First-principles data

r2SCAN+rVV10 gives C8H12N2O6 (P2_1/c) a principal EFG component Vzz at the N site of -9.31 ×10²¹ V/m², an electric field gradient asymmetry η at the nitrogen nucleus of 0.35, a N quadrupolar coupling constant CQ (absolute value) of 4.60 MHz and a position of the highest-frequency peak in the nitrogen NQR spectrum of 3.86 MHz.

r2SCAN gives Al8Sc3Ta (R3m) a principal EFG component Vzz at the Ta site of -0.02 ×10²¹ V/m².

r2SCAN+U+rVV10 predicts that Br6Li2W (R-3) has a principal EFG component Vzz at the Li site of -0.006 ×10²¹ V/m², an electric field gradient asymmetry η at the lithium nucleus of 0.00, a Li quadrupolar coupling constant CQ (absolute value) of 0.0060 MHz, a position of the highest-frequency peak in the lithium NQR spectrum of 0.003 MHz, a principal EFG component Vzz at the W site of 30.2 ×10²¹ V/m² and an electric field gradient asymmetry η at the tungsten nucleus of 0.00.

r2SCAN gives AsBa2Pd4Sn3 (P-4m2) a principal EFG component Vzz at the Ba site of 1.35 ×10²¹ V/m², an electric field gradient asymmetry η at the barium nucleus of 0.98, a Ba quadrupolar coupling constant CQ (absolute value) of 7.68 MHz, a position of the highest-frequency peak in the barium NQR spectrum of 4.41 MHz, a principal EFG component Vzz at the As site of -12.2 ×10²¹ V/m² and an electric field gradient asymmetry η at the arsenic nucleus of 0.00.

r2SCAN+rVV10 gives AuInSb2 (P2/m) a principal EFG component Vzz at the In site of 2.78 ×10²¹ V/m², an electric field gradient asymmetry η at the indium nucleus of 0.08, an In quadrupolar coupling constant CQ (absolute value) of 51.8 MHz, a position of the highest-frequency peak in the indium NQR spectrum of 8.63 MHz, a principal EFG component Vzz at the Sb site of 7.64 ×10²¹ V/m² and an electric field gradient asymmetry η at the antimony nucleus of 0.90.

r2SCAN gives Ba2NO3P (Pnma) a principal EFG component Vzz at the P site of -5.16 ×10²¹ V/m², an electric field gradient asymmetry η at the phosphorus nucleus of 0.12, a principal EFG component Vzz at the N site of 2.50 ×10²¹ V/m², an electric field gradient asymmetry η at the nitrogen nucleus of 0.06, a N quadrupolar coupling constant CQ (absolute value) of 1.23 MHz and a position of the highest-frequency peak in the nitrogen NQR spectrum of 0.944 MHz.

r2SCAN predicts that NiAu6Zn (P4/mmm) has a principal EFG component Vzz at the Zn site of -0.24 ×10²¹ V/m², an electric field gradient asymmetry η at the zinc nucleus of 0.00, a Zn quadrupolar coupling constant CQ (absolute value) of 0.693 MHz and a position of the highest-frequency peak in the zinc NQR spectrum of 0.208 MHz.

r2SCAN gives BaCoGa2 (Cmcm) a principal EFG component Vzz at the Ba site of 13.5 ×10²¹ V/m², an electric field gradient asymmetry η at the barium nucleus of 0.92, a Ba quadrupolar coupling constant CQ (absolute value) of 77.0 MHz, a position of the highest-frequency peak in the barium NQR spectrum of 43.6 MHz, a principal EFG component Vzz at the Co site of 2.44 ×10²¹ V/m² and an electric field gradient asymmetry η at the cobalt nucleus of 0.69.

r2SCAN+rVV10 predicts that InTaOI4 (C2) has a principal EFG component Vzz at the In site of -1.09 ×10²¹ V/m², an electric field gradient asymmetry η at the indium nucleus of 0.41, an In quadrupolar coupling constant CQ (absolute value) of 20.4 MHz, a position of the highest-frequency peak in the indium NQR spectrum of 3.35 MHz, a principal EFG component Vzz at the Ta site of -65.0 ×10²¹ V/m² and an electric field gradient asymmetry η at the tantalum nucleus of 0.04.

r2SCAN gives Ag2PdY8 (C2/m) a principal EFG component Vzz at the Pd site of -4.14 ×10²¹ V/m², an electric field gradient asymmetry η at the palladium nucleus of 0.54, a Pd quadrupolar coupling constant CQ (absolute value) of 66.1 MHz, a position of the highest-frequency peak in the palladium NQR spectrum of 18.9 MHz, a principal EFG component Vzz at the Ag site of -9.73 ×10²¹ V/m² and an electric field gradient asymmetry η at the silver nucleus of 0.60.

r2SCAN+rVV10 predicts that Br6NbRb (F-43m) has a principal EFG component Vzz at the Rb site of 0.00 ×10²¹ V/m², a principal EFG component Vzz at the Nb site of 0.00 ×10²¹ V/m², a principal EFG component Vzz at the Br site of 17.7 ×10²¹ V/m², an electric field gradient asymmetry η at the bromine nucleus of 0.34, a Br quadrupolar coupling constant CQ (absolute value) of 132 MHz and a position of the highest-frequency peak in the bromine NQR spectrum of 67.4 MHz.

r2SCAN gives CoMnY (Imma) a principal EFG component Vzz at the Y site of -0.67 ×10²¹ V/m², an electric field gradient asymmetry η at the yttrium nucleus of 0.94, a principal EFG component Vzz at the Mn site of -6.49 ×10²¹ V/m², an electric field gradient asymmetry η at the manganese nucleus of 0.14, a Mn quadrupolar coupling constant CQ (absolute value) of 51.8 MHz and a position of the highest-frequency peak in the manganese NQR spectrum of 15.5 MHz.